Calculated properties

* monoclinic Ag2Zn3F8 in C2/m, H_i: DFT-HSE06 (1+/1−) CTL above the VBM 3.18 eV, (1+/1−) CTL below the CBM 0.41 eV
* rhombohedral GaAl7O12 in R-3, Mg_Ga: DD-RSH-CAM (remark: further charges may be stable) (1+/0) CTL above the VBM 1.57 eV, (1+/0) CTL below the CBM 7.82 eV, (0/1−) CTL above the VBM 2.13 eV, (0/1−) CTL below the CBM 7.25 eV
* orthorhombic LiCa7Ge3H3 in Pnma, Ca_Li: DFT-HSE06 (1+/0) CTL above the VBM 1.23 eV, (1+/0) CTL below the CBM 0.01 eV
* wurtzite GaN in P63mc, C on N's site next to interstitial F: DFT-HSE06 (remark: C_N–F_i can rearrange into a lower defect) (0/2−) CTL above the VBM 1.97 eV, (0/2−) CTL below the CBM 1.23 eV
* Na4MgTeO6 in C2, Li on Mg's site: r2SCAN with HSE06 band edges (remark: further charges may be stable) (0/1−) CTL above the VBM 1.87 eV, (0/1−) CTL below the CBM 2.73 eV
* monoclinic BaGa2Ge2O8 in P2_1/c, V_O, 4e Wyckoff site, (x, y, z) = (0.01, 0.08, 0.3): r2SCAN with HSE06 band edges (remark: further charges may be stable) (2+/0) CTL above the VBM 2.32 eV, (2+/0) CTL below the CBM 3.00 eV
* A-type La2O3, (V_O + F_O) complex: PBE0 (3+/2+) CTL above the VBM 3.92 eV, (2+/1+) CTL above the VBM 4.43 eV, (1+/1−) CTL above the VBM 5.23 eV, (1−/2−) CTL above the VBM 5.31 eV
* rhombohedral BaZrO3 in R-3c, H_i: r2SCAN with HSE06 band edges (1+/1−) CTL above the VBM 3.90 eV, (1+/1−) CTL below the CBM 0.80 eV
* alpha-quartz SiO2, (P_Si + Ga_Si) complex: DFT-r2SCAN (1+/0) CTL above the VBM -0.03 eV
* orthorhombic Cd2ZnTe2Se in Cmc2_1, H_i: DFT-HSE06 (1+/1−) CTL above the VBM 1.22 eV, (1+/1−) CTL below the CBM 0.53 eV
* ilmenite ZnSnO3, Zn_Sn: r2SCAN with HSE06 band edges (1−/2−) CTL above the VBM 1.79 eV, (1−/2−) CTL below the CBM 1.56 eV
* tetragonal SrCuSF in P4/nmm, vanadium substituting for copper: r2SCAN with HSE06 band edges (remark: further charges may be stable) (2+/1+) CTL above the VBM 0.62 eV, (2+/1+) CTL below the CBM 2.25 eV, (1+/0) CTL above the VBM 1.80 eV, (1+/0) CTL below the CBM 1.07 eV, (0/1−) CTL above the VBM 2.28 eV, (0/1−) CTL below the CBM 0.59 eV
* Ba2Cu2Cd2S5 in C2/m, Cd vacancy: r2SCAN with HSE06 band edges (1−/2−) CTL above the VBM 0.58 eV, (1−/2−) CTL below the CBM 1.61 eV
* orthorhombic Cu2SiS3 in Cmc2_1, V_S, on the 8b lattice site at 0.16, 0.18, 0.38: DFT-HSE06 (remark: further charges may be stable) (0/2−) CTL above the VBM 1.77 eV, (0/2−) CTL below the CBM 0.69 eV
* α-quartz GeO2 in P3121, Hf on Ge's site next to a vacancy of Ge: DFT-r2SCAN (remark: the host may rearrange around Hf_Ge–v_Ge(+1)) (1+/0) CTL above the VBM -0.41 eV
* Ca6HfO8 in Fm-3m, interstitial Hf: r2SCAN with HSE06 band edges (remark: further charges may be stable) (4+/3+) CTL above the VBM 3.99 eV, (4+/3+) CTL below the CBM 1.86 eV, (1+/0) CTL above the VBM 4.74 eV, (1+/0) CTL below the CBM 1.10 eV
* Dy2OS2 in P21/c, interstitial H: DFT-HSE06 (remark: 4f levels left out) (1+/1−) CTL above the VBM 1.94 eV, (1+/1−) CTL below the CBM 1.60 eV
* rhombohedral BaTiO3 in R3m, Ru_Ti: DFT-HSE06 (3+/2+) CTL above the VBM 0.25 eV, (3+/2+) CTL below the CBM 3.95 eV, (2+/1+) CTL above the VBM 0.59 eV, (2+/1+) CTL below the CBM 3.62 eV, (1+/0) CTL above the VBM 1.97 eV, (1+/0) CTL below the CBM 2.23 eV
* SrCu2GeS4 in P3221, Al on Ge's site: r2SCAN with HSE06 band edges (0/1−) CTL above the VBM 0.08 eV, (0/1−) CTL below the CBM 2.31 eV
* β-Zn2P2O7 in C2/m, interstitial Zn: DFT-HSE06 (remark: further charges may be stable) (2+/0) CTL above the VBM 4.43 eV, (2+/0) CTL below the CBM 1.50 eV
* La4Bi2S9 in Pnma, interstitial La: DFT-HSE06 (remark: further charges may be stable) (3+/2+) CTL above the VBM 1.56 eV, (3+/2+) CTL below the CBM 0.15 eV, (2+/1+) CTL above the VBM 1.64 eV, (2+/1+) CTL below the CBM 0.07 eV, (1+/0) CTL above the VBM 1.69 eV, (1+/0) CTL below the CBM 0.02 eV
* ordoñezite (ZnSb2O6), Cl_O, crystallographic site 4f, (x, y, z) = (0.31, 0.31, 0): DFT-HSE06 (1+/0) CTL above the VBM 2.74 eV, (1+/0) CTL below the CBM 0.03 eV
* monoclinic La2MgTiO6 in P2_1/c, V_Ti: r2SCAN with HSE06 band edges (remark: further charges may be stable) (2−/3−) CTL above the VBM 1.49 eV, (2−/3−) CTL below the CBM 3.45 eV, (3−/4−) CTL above the VBM 1.66 eV, (3−/4−) CTL below the CBM 3.28 eV
* wurtzite AlN in P6_3mc, C_N: PBE0 (remark: C_N(+4) may not be converged) (4+/1+) CTL above the VBM 0.64 eV